Calculated properties

monoclinic Sr<sub>2</sub>GeAs<sub>2</sub> (space group No. 14) | r2SCAN+rVV10 | E above hull: 23 meV/atom | E<sub>coh</sub> per atom: 3.87 eV atom⁻¹ | theoretical density: 4.82 g cm⁻³
delta-WN (space group P-6m2), +2% biaxial strain in the (10-10) plane | SevenNet-0 (machine-learned potential) (remark: without LO-TO splitting) | highest Γ-point phonon frequency: 269 cm⁻¹
Pm-3n Mo3Si(100) on Fm-3m SrS(100) | r2SCAN+rVV10 | shortest interatomic distance across the interface: 2.48 angstrom | dipole potential step across the interface: 1.83 eV
orthorhombic Nb<sub>11</sub>Os (space group No. 71), pressure: 12 GPa | optPBE-vdW | average volume per atom: 16.7 Å3/atom